Computed values

According to DFT (r2SCAN), rubidium ozonide (#14) has an energy above hull of 42 meV/atom, a cohesive energy of 2.98 eV/atom and a density of 3.13 g/cm³.
According to r2SCAN+rVV10, C2H10MgN8O4 (#14) has an energy above hull of 183 meV/atom, a cohesive energy of 4.19 eV/atom and a density of 1.77 g/cm³.